Computed values

When orthorhombic LuPt₂Be [Cmcm, orthorhombic] is calculated with r²SCAN, the nearest neighbours (Pt–Be) is 2.21 Å and the nearest neighbours (Lu–Pt) is 2.92 Å.
We ran r²SCAN on tetragonal Mg₆CdZnO₈ [P4/mmm, tetragonal] and found that its nearest neighbours (Zn–O) is 2.01 Å, its nearest neighbours (Mg–O) is 2.09 Å and its nearest neighbours (Cd–O) is 2.16 Å.
When monoclinic La₂Co₃Al₉ [C2/c, monoclinic] is calculated with r²SCAN, the nearest neighbours (Co–Al) is 2.54 Å and the nearest neighbours (La–Al) is 3.01 Å.
We ran r²SCAN on tetragonal LaNiPdSn₂ [P4/nmm, tetragonal] and found that its nearest neighbours (Ni–Sn) is 2.55 Å, its nearest neighbours (Pd–Sn) is 2.65 Å and its nearest neighbours (La–Ni) is 3.36 Å.